Calculated properties

r2SCAN+rVV10 gives C10H13ClN4O5S2 (P-1) an electron mass (at 6° from a) of 3.4 m_e and an electron mass (at 7° from the normal to the ac plane) of 11 m_e.
r2SCAN+rVV10 predicts that BeIn2Po4 (I-4) has an electron mass (in the ab plane) of 0.064 m_e and an electron mass (along c) of 0.11 m_e.
DFT-r2SCAN predicts that ordered Hf₀.₂₅Zr₀.₇₅O₂ (P1̄, no. 2) has an electron mass (at 9° from the normal to the bc plane) of 1.2 m_e, an electron mass (at 6° from the normal to the ab plane) of 1.5 m_e and an electron mass (at 8° from b) of 7.4 m_e.
r2SCAN+rVV10 gives ordered SiTe₀.₅Se₁.₅ (Cm, no. 8) an electron mass (at 27° from the normal to the ab plane) of 0.42 m_e, an electron mass (at 27° from a) of 0.62 m_e and an electron mass (along b) of 1.2 m_e.
r2SCAN+rVV10 gives Cl₅YZn (C2/c, no. 15) an electron mass (normal to the ab plane) of 0.69 m_e, an electron mass (along b) of 0.88 m_e and an electron mass (along a) of 4.3 m_e.